RbTlRe₂O₈ in P3̄m1, No. 164 by r2SCAN+rVV10 → density of states effective mass for electrons 4.3 m0, conduction-band effective DOS at 300 K 2.3e+20 cm⁻³, splitting between the lowest and second-lowest conduction bands 0.07 eV, m_h 3.6 m0, hole density-of-states effective mass 7.7 m0, effective valence band density of states (300 K) 5.4e+20 cm⁻³
Cd2Hg2SeS3 in C2 by r2SCAN → ΔH_f -0.52 eV/atom
ErBi₂O₄I in P4/mmm, No. 123, negative charge carriers (e⁻) by r2SCAN with spin–orbit coupling → Seebeck coefficient at 600 K and a carrier concentration of 1e+18 cm⁻³ -420 uV/K, Seebeck coefficient at 600 K and a carrier concentration of 1e+19 cm⁻³ -229 uV/K, Seebeck coefficient at 600 K and a carrier concentration of 1e+20 cm⁻³ -79 uV/K
Rb₆ZnFeO₅ in Cm, No. 8 by r2SCAN+U → m_h* along a 24 m0
Ti₄MoC₄ in I4/m, No. 87 by r2SCAN → minimum Ti–C interatomic distance 2.05 angstrom, minimum Mo–C interatomic distance 2.13 angstrom
CoSbS in Pca2₁, No. 29 by r2SCAN → electron effective mass along the b axis 1.6 m0, electron effective mass along a 1.9 m0, electron effective mass m_e* along the c direction 2.4 m0
AuCl₂ in P1̄, No. 2 by r2SCAN+rVV10 → ΔH_f -0.42 eV/atom
Ti₃O₄ in I4₁md, No. 109 by r2SCAN+U → computed E_g 0.48 eV
Rb₃SrPu₂O₉ in Cm, No. 8 by r2SCAN → ΔH_f -2.52 eV/atom
Nb₂PtN in Cmcm, No. 63 by r2SCAN → mean Bader atomic volume of niobium 12.6 Å3, mean Bader atomic volume of platinum 19.3 Å3, mean Bader atomic volume of nitrogen 10.0 Å3
K₃Ce₃US₈ in R3̄m, No. 166 by r2SCAN+rVV10 → energy above hull (E_hull) 31 meV atom⁻¹, cohesive energy of the solid 5.15 eV/atom, ρ 3.87 g cm⁻³, formation enthalpy with spin-orbit coupling -2.061 eV/atom
Ca₄YbO(BO₃)₃ in Cm, No. 8 by r2SCAN → oxygen 2p occupation number per atom 5.1, occupied O 2p band center relative to the valence band maximum -2.67 eV
LaScPt₂ in Amm2, No. 38 by r2SCAN → unsigned quadrupole coupling constant (QCC) of Sc 4.18 MHz, position of the highest-frequency peak in the scandium NQR spectrum 0.893 MHz
ScNi₂Zn in P4/mmm, No. 123, V_Sc⁰ center, 32-site supercell by LDA → DOS within ~0.4 eV of E_F 0.481 states/eV per atom
Al₂In₁₃Ga₉Se₂₄ in P31m, No. 157, dopants close together by SG4 (remark: doubtful: it includes the strain energy of another functional's geometry) → pair interaction energy E_int (negative values indicate attraction) 0.178 eV
LaPd₄Si₁₂ in Im3̄, No. 204 by r2SCAN → stiffness coefficient c11 153 GPa, stiffness coefficient c12 110 GPa, stiffness coefficient c44 3.2 GPa